First-principles data

Formula  Space group  Method  Result
SnIrScLi  F-43m  r²SCAN  total spin moment per formula unit 0.00 μB
YTlS2  R-3m  r²SCAN  magnetic moment 0.00 μB/formula unit
CrIn3Li3Cl8  C2/m  r2SCAN+U  magnetic moment per formula unit 4.00 μB
CeGd3S6  P21/m  r²SCAN  total magnetic moment per formula unit 0.00 μB